crystal & symmetry & case & method & Mg solution enthalpy [eV] & Mg dissolution enthalpy under solute-saturated conditions [eV] & misfit volume of Mg [Å³] \\
\hline
MnP-type nickel monosilicide & Pnma, orthorhombic & single magnesium impurity atom & r2SCAN & 0.25 & 0.71 & 3.8 \\